Calculated properties

compound; space group; theory; result
silver aluminum chromium sulfide AgAlCr₄S₈; F-43m, No. 216; r2SCAN; "average on-site IFC (Ag) 84 N/m; average on-site IFC (Al) 167 N/m; average on-site IFC (Cr) 190 N/m; average on-site IFC (S) 158 N/m"
Ga₂In₂PSb₃; R3m, No. 160; r2SCAN; "lattice constant a 4.374 Å; c lattice constant 86.02 Å; mass per unit volume 5.349 g/cm3; ⟨d_NN⟩ 2.622 Å"